Computed values

intermetallic BaZnSn in P6_3/mmc, no. 194
functional: r2SCAN
Ba root mean square displacement (1D RMSD) at 298 K: 0.111 Å
Zn root mean square displacement (1D RMSD) at 298 K: 0.113 Å
Sn root mean square displacement (1D RMSD) at 298 K: 0.104 Å

Pd6Si2B in P-62m
functional: r2SCAN
PDOS(E_F) of palladium 4d orbitals per eV per atom of Pd: 0.22
PDOS(E_F) of silicon 3p orbitals per eV per atom of Si: 0.36
PDOS(E_F) of boron 2p orbitals per eV per atom of B: 0.32

GaAlP2 in R3m, P on Al's site
functional: r2SCAN with HSE06 band edges
PL FWHM (300 K, hole capture, initial charge +1): 0.32 eV

La2Cu2Ge3 in Cmcm
functional: r2SCAN
E_f: -0.68 eV per atom